{"compound": "orthorhombic Cr7C3", "method": "rev-vdW-DF2", "unit cell volume (Z = 4) [Å³]": 370.4}
{"compound": "EuTe", "space_group": "Fm-3m", "method": "MACE-MPA-0 (machine-learned potential)", "unit cell volume [Å³]": 277.9, "number of atoms in the cell": 8}
{"compound": "Ca2Pd2Cu", "space_group": "Immm", "method": "DFT-r2SCAN", "unit cell volume (Z = 2) [Å³]": 205.3, "volume per atom [Å³]": 20.53}
{"compound": "RbCu2VS4", "space_group": "Ama2", "method": "DFT-r2SCAN", "unit cell volume [Å³]": 734.4, "number of atoms in the cell": 32}
{"compound": "rock-salt TiN", "space_group": "Fm-3m", "method": "DFT-PBE", "unit cell volume [Å³]": 76.94, "number of atoms in the cell": 8, "volume per atom [Å³]": 9.617}
{"compound": "W4CuAgGa2", "space_group": "Pm", "method": "DFT-HSE06", "unit cell volume (Z = 1) [Å³]": 124.6}
{"compound": "SiGe2N4", "space_group": "P2_1/m", "method": "DFT (LDA)", "unit cell volume [Å³]": 163.1, "number of atoms in the cell": 14}
{"compound": "Cd2Mg2SSe3", "space_group": "P3m1", "method": "DFT-r2SCAN", "unit cell volume [Å³]": 213.4, "number of formula units Z": 1}
{"compound": "YAgGa2Al", "space_group": "I-4m2", "method": "DFT-r2SCAN", "unit cell volume (Z = 2) [Å³]": 189.4}
{"compound": "Hg3BiClI2", "space_group": "Pm", "method": "LDA+SOC", "unit cell volume (7 atoms) [Å³]": 238.8, "volume per atom [Å³]": 34.11}
{"compound": "Mg2Hg2CdSe5", "space_group": "I-4m2", "method": "r2SCAN+rVV10", "unit cell volume [Å³]": 552.8, "number of formula units Z": 2}
{"compound": "Li2CdSiSe4", "space_group": "Pna2_1", "method": "DFT-r2SCAN", "unit cell volume (Z = 4) [Å³]": 779.5}
{"compound": "LaAl", "space_group": "Pm-3m", "method": "PET-OMAD-S (machine-learned potential)", "unit cell volume [Å³]": 51.94, "number of atoms in the cell": 2, "volume per atom [Å³]": 25.97}
{"compound": "Mo5Re3O24", "space_group": "P1", "method": "r2SCAN+U", "unit cell volume (32 atoms) [Å³]": 423.4}
{"compound": "Y4AlGaSi4", "space_group": "C2/m", "method": "DFT-HSE06", "unit cell volume [Å³]": 406.6, "number of atoms in the cell": 20, "volume per atom [Å³]": 20.33}
{"compound": "Li3Al3Te2O12", "space_group": "R3", "method": "DFT-r2SCAN", "unit cell volume (hexagonal axes, 60 atoms) [Å³]": 564.0, "volume per atom [Å³]": 9.400}
{"compound": "KH2N", "space_group": "P2_1/m", "method": "r2SCAN+D4", "unit cell volume [Å³]": 103.0, "number of atoms in the cell": 8, "volume per atom [Å³]": 12.88}
{"compound": "Sr4CdZnP4", "space_group": "P2_1/m", "method": "DFT-r2SCAN", "unit cell volume [Å³]": 523.8, "number of formula units Z": 2}
{"compound": "CoZr2Se4", "space_group": "C2/m", "method": "DFT-r2SCAN", "unit cell volume (Z = 2) [Å³]": 296.8, "volume per atom [Å³]": 21.20}
{"compound": "GaAlNSb", "space_group": "R3m", "method": "PET-OMAD-S (machine-learned potential)", "unit cell volume (hexagonal axes) [Å³]": 421.5, "number of atoms in the cell": 24}
{"compound": "NbV2Ru3", "space_group": "Pmma", "method": "DFT-r2SCAN", "unit cell volume (Z = 2) [Å³]": 172.0}
{"compound": "MnP-type WP", "space_group": "Pnma", "method": "PET-OMat-S (machine-learned potential)", "unit cell volume [Å³]": 117.4, "number of atoms in the cell": 8, "volume per atom [Å³]": 14.67}
{"compound": "CuP2", "space_group": "P21/c", "method": "DFT-r2SCAN", "unit cell volume [Å³]": 191.2, "number of formula units Z": 4}
{"compound": "K2ZnSn2Se6", "space_group": "P4/ncc", "method": "vdW-DF-cx", "unit cell volume (44 atoms) [Å³]": 1295}